Computed values

Task: estimate the r2SCAN result for Lu15ZrO24 (C2).
Answer: magnetic moment 0.00 μB per formula unit

Q: What does r2SCAN+rVV10 give for Cs2CdCrCl6 (I4/mmm)?
A: The magnetic moment is 4.0 μB per formula unit.

Task: estimate the BEEF-vdW result for C14H20CuF12N2O2 (P2/c) (remark: another spin order may be lower).
Answer: magnetic moment 1.00 μB per formula unit

Task: estimate the r2SCAN result for Li4MgP2 (R3m).
Answer: magnetic moment 0.00 μB per formula unit

Task: estimate the r2SCAN result for MnAu2 (I4/mmm).
Answer: magnetic moment 4.21 μB per formula unit

Task: estimate the PBE result for Ca5TlGe2 (I4/mcm).
Answer: magnetic moment 0.00 μB per formula unit

Q: What does r2SCAN give for Hf2WOs (Fm-3m)?
A: The magnetic moment is 0.00 μB per formula unit.

Task: estimate the r2SCAN result for La2PtGe (P4/mmm).
Answer: magnetic moment 0.00 μB per formula unit

Task: estimate the r2SCAN result for Hf4Pd7Zn4 (P-43m).
Answer: magnetic moment 0.00 μB per formula unit

Task: estimate the vdW-DF-cx result for NaFeF6 (R-3).
Answer: magnetic moment 3.00 μB per formula unit

Q: What does r2SCAN give for Na2PdC2 (P-3m1)?
A: The magnetic moment is 0.00 μB per formula unit.

Q: What does r2SCAN give for SrPa2O6 (P-3m1)?
A: The magnetic moment is 0.00 μB per formula unit.

Q: What does PBEsol give for Co2Pd3Ni4 (C2/m)?
A: The magnetic moment is 7.42 μB per formula unit.

Q: What does r2SCAN give for K2TeSe3 (P21/c)?
A: The magnetic moment is 0.00 μB per formula unit.

Task: estimate the HSE06 result for Lu3Co2Zn (P4/mmm) (remark: another spin order may be lower).
Answer: magnetic moment 1.21 μB per formula unit

Q: What does r2SCAN give for MgPdAl2 (Cmcm)?
A: The magnetic moment is 0.00 μB per formula unit.

Task: estimate the HSE06 result for BaInPbH (P3m1).
Answer: magnetic moment 0.00 μB per formula unit

Task: estimate the r2SCAN+U+rVV10 result for BaHgMnCl4 (P21/m).
Answer: magnetic moment 0.00 μB per formula unit

Task: estimate the r2SCAN result for TiRhP (Pnma).
Answer: magnetic moment 0.00 μB per formula unit

Task: estimate the r2SCAN result for Y4Cd3In (R-3m).
Answer: magnetic moment 0.00 μB per formula unit

Q: What does r2SCAN give for MgZrN2 (R-3m)?
A: The magnetic moment is 0.00 μB per formula unit.

Q: What does HSE06 give for NaSi2N3 (Cmc21)?
A: The magnetic moment is 0.00 μB per formula unit.

Task: estimate the r2SCAN+rVV10 result for Ca3PbN (Pnma).
Answer: magnetic moment 0.00 μB per formula unit

Task: estimate the r2SCAN+U result for Mn2TeO6 (P-31m).
Answer: magnetic moment 8.00 μB per formula unit

Q: What does r2SCAN give for Zr3NbN4 (R-3m)?
A: The magnetic moment is 0.00 μB per formula unit.

Task: estimate the r2SCAN+rVV10 result for (NH4)2ReCl6 (Fm-3m).
Answer: magnetic moment 0.00 μB per formula unit

Task: estimate the r2SCAN result for Ba4Zr3TiO12 (P4/mmm).
Answer: magnetic moment 0.00 μB per formula unit

Q: What does MS2 give for Sb2RuAlO6 (C2/m) (remark: another spin order may be lower)?
A: The magnetic moment is 0.98 μB per formula unit.

Task: estimate the AM05 result for Fe2CoNiGe8 (Immm) (remark: another spin order may be lower).
Answer: magnetic moment 1.19 μB per formula unit

Task: estimate the PBE result for Mn3Fe2Ni5 (P4/mmm) (remark: another spin order may be lower).
Answer: magnetic moment 20.15 μB per formula unit

Task: estimate the r2SCAN result for MnAu4 (I4/m).
Answer: magnetic moment 4.36 μB per formula unit

Task: estimate the PBEsol+U result for Co2TiSnO6 (R3) (remark: another spin order may be lower).
Answer: magnetic moment 6.0 μB per formula unit